We ran PBEsol on tetragonal Sc2CrCu9 (space group P4/mmm, #123) (remark: another spin order may be lower) and found that its total magnetic moment per formula unit is 4.38 μB. When orthorhombic BaPd4B (space group Pnma, #62) is calculated with MS2, the total magnetic moment is 0.00 μB/formula unit.